Calculated properties

When RbRhS2 (R-3m, rhombohedral) is calculated with DFT-PBEsol, the isotropic shear modulus μ (Hill approximation) is 39.19 GPa, the aggregate Young's modulus Y (VRH) is 99.35 GPa, the single-crystal elastic constant C11 is 153.3 GPa, the single-crystal elastic constant C12 is 46.50 GPa and the single-crystal elastic constant C13 is 42.53 GPa.

When Sc2ZrAlSi (P4/mmm, tetragonal) is calculated with PET-OMAD-S (machine-learned potential), the isotropic shear modulus μ (Hill approximation) is 43.62 GPa, the aggregate Young's modulus Y (VRH) is 107.9 GPa, the single-crystal elastic constant C11 is 191.4 GPa, the single-crystal elastic constant C12 is 2.28 GPa, the single-crystal elastic constant C13 is 0.89 GPa and the single-crystal elastic constant C33 is 227.1 GPa.